Simulation summary

Pm-3m PrMg(111) on P63/mmc InSe(0001) by r2SCAN+rVV10 => shortest distance across 2.51 Å, interface dipole -1.65 eV
film of FeNi<sub>3</sub> (111) on Xe (111) by r2SCAN+rVV10 => shortest distance across 3.57 Å, interface dipole 0.620 eV
Im-3m Mo(110) on Fm-3m Ba2MgWO6(110) by r2SCAN+rVV10 => shortest distance across 2.17 Å, interface dipole 1.44 eV
film of TbHg (110) on ZnAs<sub>2</sub> (100) by r2SCAN+rVV10 => shortest distance across 2.61 Å, interface dipole -0.31 eV
I4/mmm HfH2(101) on Fd-3m C(100) by r2SCAN+rVV10 => shortest distance across 2.09 Å, interface dipole -1.77 eV
film of BaMoO<sub>3</sub> (110) on CdTe (110) by r2SCAN+rVV10 => shortest distance across 2.18 Å, interface dipole -0.40 eV
film of tetragonal MoO<sub>2</sub> (100) on Sr<sub>2</sub>Ta<sub>2</sub>O<sub>7</sub> (010) by r2SCAN+rVV10 => shortest distance across 2.72 Å, interface dipole -0.290 eV
film of PrH<sub>2</sub> (111) on Ga<sub>7</sub>Te<sub>10</sub> (01-12) by r2SCAN+rVV10 => shortest distance across 2.96 Å, interface dipole -1.73 eV
film of ZrSi<sub>2</sub> (010) on CaZnF<sub>4</sub> (001) by r2SCAN+rVV10 => shortest distance across 2.24 Å, interface dipole 1.23 eV
film of LiPb (11-20) on BaMg<sub>2</sub>As<sub>2</sub> (0001) by r2SCAN+rVV10 => shortest distance across 2.67 Å, interface dipole 0.30 eV
film of PrB<sub>6</sub> (111) on TeO<sub>3</sub> (0001) by r2SCAN+rVV10 => shortest distance across 1.46 Å, interface dipole -4.10 eV
film of hexagonal La (0001) on Bi<sub>2</sub>Te<sub>3</sub> (0001) by r2SCAN+rVV10 => shortest distance across 3.04 Å
film of ScAl<sub>3</sub> (110) on Rh<sub>2</sub>S<sub>3</sub> (100) by r2SCAN+rVV10 => shortest distance across 2.27 Å, interface dipole -1.36 eV
P4/mbm Mo3B2(100) on R-3m YOF(01-12) by r2SCAN+rVV10 => shortest distance across 2.06 Å, interface dipole 1.49 eV
film of Pd<sub>3</sub>Te<sub>2</sub> (010) on ScAl<sub>3</sub>C<sub>3</sub> (0001) by r2SCAN+rVV10 => shortest distance across 2.17 Å, interface dipole 2.64 eV
P63/mmc Hf(0001) on R-3c LaAlO3(0001) by r2SCAN+rVV10 => shortest distance across 2.15 Å, interface dipole 1.71 eV
film of ZrIr<sub>3</sub> (110) on rhombohedral BaTiO<sub>3</sub> (11-20) by r2SCAN+rVV10 => shortest distance across 2.03 Å, interface dipole 0.41 eV
film of Ta<sub>2</sub>C (01-11) on trigonal Si<sub>3</sub>N<sub>4</sub> (10-10) by r2SCAN+rVV10 => shortest distance across 2.16 Å, interface dipole -1.17 eV
film of HoMg (100) on NbAs (001) by r2SCAN+rVV10 => shortest distance across 3.00 Å
film of ErAs (100) on TiO<sub>2</sub> (100) [P4<sub>2</sub>/mnm] by r2SCAN+rVV10 => shortest distance across 2.26 Å, interface dipole -1.38 eV
P4/mbm Nb3B2(100) on P63/mmc InGaO3(10-10) by r2SCAN+rVV10 => shortest distance across 2.10 Å, interface dipole -0.35 eV
film of ScSe (100) on BiOI (001) by r2SCAN+rVV10 => shortest distance across 2.99 Å
film of Be (0001) on CaMg<sub>2</sub>Bi<sub>2</sub> (0001) by r2SCAN+rVV10 => shortest distance across 2.42 Å, interface dipole 1.83 eV
film of Cs<sub>2</sub>TeCl<sub>6</sub> (111) on Si (111) by r2SCAN+rVV10 => shortest distance across 2.13 Å